DFT results

Q: What does SevenNet-0 (machine-learned potential) give for Pt$_4$NiCu$_3$ in P4/mmm?
A: The energy of formation is -0.15 eV/atom.

Task: estimate the r²SCAN+rVV10 result for Ag2BeSiSe2S2 in Pc.
Answer: energy of formation -0.56 eV/atom

Q: What does PBEsol give for CaAg$_2$Te$_2$ in P$\bar{3}$m1?
A: The energy of formation is -0.67 eV/atom.

Q: What does HSE06 give for Sc$_2$O$_2$Se in P$\bar{3}$m1?
A: The energy of formation is -3.16 eV/atom.

Task: estimate the HSE06 result for Cs$_5$AuAsP in R3m.
Answer: energy of formation -0.38 eV/atom

Q: What does r2SCAN give for Na4SnTe4 in P-421c?
A: The energy of formation is -0.87 eV/atom.

Q: What does r2SCAN give for Ge$_3$Si$_9$N$_{16}$ in P$\bar{6}$?
A: The energy of formation is -1.00 eV/atom.

Q: What does r2SCAN give for Sr$_3$Cd$_2$O$_5$ in R$\bar{3}$m?
A: The energy of formation is -2.28 eV/atom.

Q: What does HSE06 give for Ti$_3$MoRu$_3$Co in P4mm (remark: doubtful: it includes the strain energy of another functional's geometry)?
A: The energy of formation is -0.66 eV/atom.

Task: estimate the HSEsol result for chalcopyrite copper gallium telluride.
Answer: energy of formation -0.40 eV/atom
In the lab, it shows a formation enthalpy of -168.2 kJ/mol.

Task: estimate the r2SCAN result for LaYPdSe$_3$ in P2$_1$/m.
Answer: energy of formation -1.87 eV/atom

Q: What does PBEsol give for SrScCuSeTe$_2$ in Cmcm?
A: The energy of formation is -1.24 eV/atom.

Q: What does HSE06 give for Au4PdIn in C2/m?
A: The energy of formation is -0.22 eV/atom.

Task: estimate the vdW-DF-cx result for MoIr2Rh4Ga in P4/mmm (remark: doubtful: it includes the strain energy of another functional's geometry).
Answer: energy of formation -0.31 eV/atom

Task: estimate the PBE0 result for chalcopyrite CdGeAs2 in I-42d.
Answer: energy of formation -0.14 eV/atom
In experiments on CdGeAs2 (I-42d), the formation enthalpy is -64.8 kJ/mol.

Q: What does r2SCAN give for CsAgBiF$_6$ in P1?
A: The energy of formation is -2.24 eV/atom.